AsBaClSr (R3m)
functional: HSE06
calculated lowest direct bandgap: 1.95 eV
calculated band gap including spin-orbit coupling: 1.78 eV

Li$_{6}$Nb$_{2}$O$_{11}$Sr$_{3}$ (Pmma)
functional: HSE06
calculated lowest direct bandgap: 5.28 eV
calculated band gap including spin-orbit coupling: 5.20 eV

SrGa4S7 (Pmn21)
functional: HSE06
calculated lowest direct bandgap: 3.78 eV
calculated band gap including spin-orbit coupling: 3.76 eV

Pb$_{5}$RaS$_{6}$ (C2/m)
functional: HSE06
calculated lowest direct bandgap: 1.62 eV
calculated band gap including spin-orbit coupling: 1.13 eV
calculated spin-orbit-corrected direct band-gap energy: 1.13 eV

C13H14FNO7S (P21)
functional: HSE06
calculated lowest direct bandgap: 4.43 eV
calculated band gap including spin-orbit coupling: 4.36 eV

CaSbF5 (C2/c)
functional: r2SCAN
calculated lowest direct bandgap: 3.19 eV
calculated band gap including spin-orbit coupling: 3.13 eV

Fr2LiEuI6 (Fm-3m)
functional: HSE06
calculated lowest direct bandgap: 0.46 eV

AgIn$_{2}$SbTe$_{2}$ (Cmc2$_{1}$)
functional: HSE06
calculated lowest direct bandgap: 0.56 eV
calculated band gap including spin-orbit coupling: 0.35 eV
calculated spin-orbit-corrected direct band-gap energy: 0.38 eV

Ag$_{3}$ClCrO$_{4}$ (P4/nmm)
functional: HSE06
calculated lowest direct bandgap: 2.60 eV
calculated band gap including spin-orbit coupling: 2.26 eV

Al$_{3}$F$_{20}$Li$_{6}$Ta (Cmm2)
functional: HSE06
calculated lowest direct bandgap: 4.02 eV

Na2RaU2O7 (I4/mmm)
functional: HSE06
calculated lowest direct bandgap: 3.84 eV

Sr2BiNiO6 (I4/m)
functional: HSE06
calculated lowest direct bandgap: 1.79 eV
calculated band gap including spin-orbit coupling: 0.86 eV

intermetallic Rb₃AlBi₂ (Ibam, orthorhombic)
functional: r2SCAN+rVV10
calculated lowest direct bandgap: 0.39 eV
calculated band gap including spin-orbit coupling: 0.18 eV

BiCdI$_{3}$Te (P3m1)
functional: HSE06
calculated lowest direct bandgap: 2.30 eV

Ca$_{3}$Ga$_{2}$P$_{4}$ (C2/c)
functional: HSE06
calculated lowest direct bandgap: 1.78 eV
calculated band gap including spin-orbit coupling: 1.68 eV

K4Ba2SnP4 (Cc)
functional: HSE06
calculated lowest direct bandgap: 1.49 eV
calculated band gap including spin-orbit coupling: 1.48 eV
calculated spin-orbit-corrected direct band-gap energy: 1.48 eV